- ZrHf2O6 (space group P-31m, trigonal): DFT-r2SCAN unit cell volume (9 atoms) 112.1 Å³, volume per atom 12.46 Å³